Simulation summary

compound & symmetry & case & functional & calculated energy band gap [eV] & experiment \\
\hline
fergusonite LuTaO$_{4}$ & C2/c, no. 15 & - & HSE & 5.75 & - \\
La6AuZn2 & Fmmm & - & r²SCAN & 0.00 & - \\
HfTiO$_{4}$ & I4$_{1}$md, no. 109 & - & HSE & 4.02 & HfTiO4 (orthorhombic, Pbcn): optical gap = 3.42 eV (film, annealed, indirect allowed transition, XPS Hf:Ti 0.38:0.62, optical absorption) \\
PbBiInO6 & P42nm & - & HSE & 0.59 & - \\
KNa$_{7}$Pb$_{2}$O$_{7}$ & P2$_{1}$/c, no. 14 & - & HSE & 1.76 & - \\
Ga$_{2}$Al$_{4}$P$_{3}$Sb$_{3}$ & P$\bar{4}$m2, no. 115 & -1.2% biaxial strain in the (001) plane & HSE & 1.14 & - \\
Sr$_{2}$UZrO$_{6}$ & P2$_{1}$/c, no. 14 & - & r²SCAN+U & 1.59 & - \\
KNa$_{3}$Ag$_{2}$Sb$_{2}$ & Pm, no. 6 & - & HSE & 1.10 & - \\